First-principles data

At the MACE-MPA-0 (machine-learned potential) level, Al3AsS3 (No. 160) shows a cell volume (hexagonal axes, Z = 3) of 430.2 Å³. At the r²SCAN level, GaRh3 (No. 225) shows a cell volume (Z = 4) of 226.0 Å³. According to AM05, ZnAuPd (No. 107) has a cell volume (Z = 2) of 88.94 Å³. At the r²SCAN level, Ho3Ni3C2 (Imm2) shows a cell volume of 252.8 Å³ and a number of formula units Z of 2. According to DFT-LDA, CuCo3NbTa (No. 160) has a cell volume (hexagonal axes) of 219.0 Å³ and a number of atoms in the cell of 18. According to r²SCAN, CaYAlO4 (CALYO) (No. 107) has a cell volume of 156.2 Å³ and a number of formula units Z of 2. At the GGA-PBEsol level, Ir3Ru3Zr2HfSc3 (No. 44) shows a cell volume of 396.3 Å³ and a number of formula units Z of 2. According to HSE, HfTe7S8O32 (P1) has a cell volume (Z = 1) of 747.4 Å³. According to r²SCAN, AgCuGa2O4 (P-6m2) has a cell volume (Z = 1) of 91.44 Å³. According to r2SCAN+D3(BJ), ZrHf3S4Se4 (No. 164) has a cell volume of 284.7 Å³, a number of formula units Z of 1 and a volume per atom of 23.73 Å³. According to r²SCAN, Sr2CoRuO6 (P-1) has a cell volume (20 atoms) of 238.6 Å³. At the SevenNet-0 (machine-learned potential) level, In3Ni2Co (No. 123) shows a cell volume (6 atoms) of 92.84 Å³. According to PET-OMat-S (machine-learned potential), CuFeSe2 (copper iron selenide) (No. 156) has a cell volume of 85.44 Å³, a number of atoms in the cell of 4 and a volume per atom of 21.36 Å³. At the r²SCAN level, Sc3CO2 (No. 71) shows a cell volume (Z = 2) of 138.7 Å³ and a volume per atom of 11.56 Å³. According to GGA-PBEsol, V3CP (No. 63) has a cell volume (Z = 4) of 219.6 Å³ and a volume per atom of 10.98 Å³. At the HSE level, K2HfF6 (potassium hexafluorohafnate) (No. 225) shows a cell volume of 665.3 Å³ and a number of formula units Z of 4. At the vdW-DF2 level, pyrite-type platinum diantimonide (No. 205) shows a cell volume of 319.6 Å³ and a number of formula units Z of 4. According to SevenNet-0 (machine-learned potential), Pb4Hf2ZrSnO12 (Amm2) has a cell volume of 583.7 Å³ and a number of formula units Z of 2. At the r²SCAN level, AcLi2NaSb2 (No. 164) shows a cell volume (6 atoms) of 155.9 Å³ and a volume per atom of 25.99 Å³. According to r²SCAN, BaAl2O4 (barium aluminate) (No. 82) has a cell volume (Z = 2) of 223.3 Å³ and a volume per atom of 15.95 Å³. At the r²SCAN level, PtZr (No. 63) shows a cell volume (Z = 4) of 153.1 Å³. According to SevenNet-l3i5 (machine-learned potential), Zn2BeMnO4 (No. 121) has a cell volume (Z = 2) of 177.3 Å³ and a volume per atom of 11.08 Å³. At the HSE level, PbCaK2Cl6 (No. 225) shows a cell volume of 1353 Å³, a number of atoms in the cell of 40 and a volume per atom of 33.83 Å³. At the r2SCAN+D3(BJ) level, B-tantalum pentoxide shows a cell volume (28 atoms) of 331.9 Å³. According to r2SCAN+rVV10, AuAlO2 (R-3m) has a cell volume (hexagonal axes) of 132.4 Å³ and a number of formula units Z of 3. At the r²SCAN level, Si (silicon) (No. 180) shows a cell volume (3 atoms) of 54.00 Å³. According to GGA-PBEsol, Sn4PbGe3 (Pm) has a cell volume of 246.4 Å³ and a number of formula units Z of 1. According to PET-OMAD-S (machine-learned potential), Al12Nb5Ti6Ta (No. 107) has a cell volume of 772.9 Å³ and a number of formula units Z of 2. According to r²SCAN, ScMg2BiO6 (No. 146) has a cell volume (hexagonal axes, Z = 3) of 348.6 Å³. According to r²SCAN, Ru2V2Ti2ZrHf (No. 115) has a cell volume (8 atoms) of 132.2 Å³. According to CHGNet 0.3.0 (machine-learned potential), B1 rubidium fluoride has a cell volume of 191.9 Å³, a number of atoms in the cell of 8 and a volume per atom of 23.99 Å³. At the PET-OMat-S (machine-learned potential) level, Zn2RuY3 (No. 123) shows a cell volume of 131.3 Å³ and a number of formula units Z of 1.